Calculated properties

r2SCAN+rVV10 run on Imma Ca3GeO(110) on Pnma SrY2O4(100) finished: work of separation = 1.21 J/m², shortest distance across = 2.38 Å, interface dipole = 2.01 eV
r²SCAN run on YHfZr7Al3 (P21/m) finished: net magnetic moment = 0.00 μB/atom
r2SCAN+U+rVV10 run on V2Te2O7F2 (P-1) finished: rms displacement along one axis at 0 K (V) = 0.040 Å, rms displacement along one axis at 0 K (Te) = 0.035 Å, rms displacement along one axis at 0 K (O) = 0.063 Å, rms displacement along one axis at 0 K (F) = 0.061 Å
SevenNet-0+D3(BJ) (machine-learned potential) run on CdAl4Se7 (C2/c) finished: bulk modulus = 40 GPa
r²SCAN run on IrGaAl (Pnma) finished: absorption of a small sphere in water (400 to 700 nm) = 11 μm²/μm³, absorption of a small sphere in water (700 to 1350 nm) = 5.7 μm²/μm³
r²SCAN run on fergusonite YNbO4 (C2/c), at 600 K finished: lattice thermal conductivity (a) = 3.0 W/(m K), lattice thermal conductivity (b) = 2.3 W/(m K), lattice thermal conductivity (c) = 3.0 W/(m K)
r2SCAN+rVV10 run on hexagonal Tc(0001) on a cubic RuSi(110) substrate finished: shortest distance across = 2.36 Å, interface dipole = -0.39 eV
r2SCAN with HSE06 band edges run on Cu2WO4 (P-1), point defect C_O, crystallographic site 2i, (x, y, z) = (0.13, 0.66, 0.6) finished: unpaired electrons (charge +1) = 1, unpaired electrons (charge -1) = 1, unpaired electrons (charge -2) = 0.00
r²SCAN run on Ca2ZnRhO6 (P21/c) finished: field gradient Vzz (Ca) = -2.10 ×10²¹ V/m², field gradient's asymmetry (Ca) = 0.25, quadrupole coupling size (Ca) = 2.07 MHz, highest NQR line (Ca) = 0.442 MHz, field gradient Vzz (Zn) = -1.65 ×10²¹ V/m², field gradient's asymmetry (Zn) = 0.33
BEEF-vdW run on GeGaSbSe (P3m1) finished: hole mass (harmonic mean over directions) = 0.316 m_e, elastic constant C11 = 71.42 GPa, elastic constant C12 = 15.02 GPa, elastic constant C13 = 6.86 GPa, elastic constant C33 = 0.97 GPa
r2SCAN+U run on inverse trirutile Cr2MoO6, temperature: 300 K finished: lattice thermal conductivity = 23 W/(m K), isotopically pure lattice thermal conductivity = 23 W/(m K), lattice thermal conductivity in 100 nm grains = 13 W/(m K), lattice thermal diffusivity = 7.8 mm²/s, isochoric heat capacity = 2.90 MJ/(m³ K), heat capacity weighted anharmonic linewidth percent of frequency = 1.1
r2SCAN+rVV10 run on In4As3P (P-43m) finished: elastic constant (C11) = 88.1 GPa, elastic constant (C12) = 49.9 GPa, elastic constant (C44) = 40.1 GPa
HSE06 run on AgAuGa2Te4 (I-4) finished: calculated least direct gap = 0.75 eV, calculated band gap with spin-orbit coupling = 0.54 eV, calculated least direct gap with spin-orbit coupling = 0.54 eV
r²SCAN run on La2MgZn3 (P-3m1) finished: volume = 23.8 Å³/atom
PBEsol run on ZnYGaSe2STe (P1) (remark: doubtful) finished: mean electronic relative permittivity = 8.183, long-wavelength refractive index (mean over directions) = 2.861
r²SCAN run on Sc3NiZn2 (P4/mmm) finished: mean interband ε2 from 800 to 2500 nm = 17
r²SCAN run on Ru3AlGe2 (P4/mmm) finished: states at the Fermi level per eV per atom of its element (Ru 4d) = 0.35, states at the Fermi level per eV per atom of its element (Al 3p) = 0.10, states at the Fermi level per eV per atom of its element (Ge 4s) = 0.038, states at the Fermi level per eV per atom of its element (Ge 4p) = 0.090
r2SCAN+U run on CoGaAlO4 (P4122), at 300 K finished: cubic forces at classical thermal displacements percent of harmonic = 14, four phonon percent of heat carrying phonons scattering = 2, tunnelling percent of conductivity = 3
r²SCAN run on La3Pt4In7 (C2/m), (112) facet (remark: on (112), O next to In and La, H to La and Pt) finished: barrier to splitting adsorbed H2O in r2SCAN = 0.46 eV, transition-state energy for splitting H2O in r2SCAN = -0.422 eV
r2SCAN+rVV10 with HSE06 band edges run on PtTeS/WSe2 vdW heterojunction (remark: unreliable, as it has next to no gap) finished: electron barrier from the lower sheet into the upper = -1.54 eV
r2SCAN with HSE06 band edges run on In(SeO3)(OH) (P-1), point defect Vac_H, 2i site, fractional coordinates 0.16, 0.24, 0.39, growth regime where this defect forms most readily finished: formation energy with Fermi level at valence band top (charge +3) = 1.13 eV, formation energy with Fermi level at valence band top (charge +2) = 0.35 eV, formation energy with Fermi level at valence band top (charge +1) = 0.77 eV, formation energy with Fermi level at valence band top (charge 0) = 1.89 eV, formation energy with Fermi level at valence band top (charge -1) = 3.88 eV
r²SCAN run on Ba2Pt2Zn (Fdd2) finished: field gradient Vzz (Ba) = 13.0 ×10²¹ V/m², field gradient's asymmetry (Ba) = 0.80, quadrupole coupling size (Ba) = 74.2 MHz, highest NQR line (Ba) = 40.9 MHz, field gradient Vzz (Zn) = -7.11 ×10²¹ V/m², field gradient's asymmetry (Zn) = 0.08
HSE06 run on CsBaSb (P63/mmc) finished: density = 5.106 g/cm³, mean distance to the nearest neighbour = 3.663 Å, lattice constant a = 6.213 Å, lattice constant c = 7.628 Å, mean distance from Cs to its 14 nearest neighbours = 4.027 Å
HSE06 run on K3Y2RhO6 (C2/m) finished: calculated band gap = 3.76 eV
r²SCAN run on ZnGa3Al12 (P4/mmm) finished: electrons per atom (filled shells, Zn 3d) = 9.9, band centre from the Fermi level (filled shells, Zn 3d) = -7.97 eV, electrons per atom (filled shells, Ga 4s) = 1.1, band centre from the Fermi level (filled shells, Ga 4s) = -5.99 eV, electrons per atom (filled shells, Ga 4p) = 2.2, band centre from the Fermi level (filled shells, Ga 4p) = -4.43 eV
r²SCAN run on Y3RhAu (P21/c) finished: states at the Fermi level per eV per atom of its element (Y 4d) = 0.85, states at the Fermi level per eV per atom of its element (Rh 4d) = 0.18, states at the Fermi level per eV per atom of its element (Au 5d) = 0.063
r²SCAN run on YPtAl3 (I4mm) finished: absorption of a small sphere in water (400 to 700 nm) = 16 μm²/μm³, absorption of a small sphere in water (700 to 1350 nm) = 5.7 μm²/μm³
r2SCAN+rVV10 run on hexagonal NiAs(10-10) on a trigonal Te(10-10) substrate finished: shortest distance across = 2.52 Å, interface dipole = 0.41 eV
r²SCAN run on Cs2Tl3Bi (C2/c) finished: quadrupole coupling size (Bi) = 368 MHz, highest NQR line (Bi) = 58.5 MHz
r2SCAN+U run on MnPtCr2O8 (Cmmm) finished: calculated band gap with spin-orbit coupling = 0.00 eV
r²SCAN run on Mg6Pd2Ga (Immm) finished: width of hyperbolic range = 0.00 eV, mean interband ε2 from 800 to 2500 nm = 60
PBEsol run on Bi8Pd3Rh (C2/m) finished: bulk modulus = 64 GPa